| formula | space group | method | result |
|---|---|---|---|
| CaNi2As2 | I4/mmm | r²SCAN+rVV10 | D_calc 6.33 g/cm^3; ΔE vs. competing phases -24 meV per atom; cohesive energy Ec 4.37 eV atom⁻¹; D(EF) 0.45 per eV per atom |
| HfRh6B3 | P63mc | r2SCAN | D_calc 11.25 g/cm^3; ΔE vs. competing phases 95 meV per atom; cohesive energy Ec 6.30 eV atom⁻¹; D(EF) 0.76 per eV per atom |
| RbFeO3 | #194 | r²SCAN+U | D_calc 4.13 g/cm^3; ΔE vs. competing phases 110 meV per atom |
| TiNi2Si2 | #139 | r2SCAN | D_calc 5.78 g/cm^3; cohesive energy Ec 5.31 eV atom⁻¹; D(EF) 0.71 per eV per atom |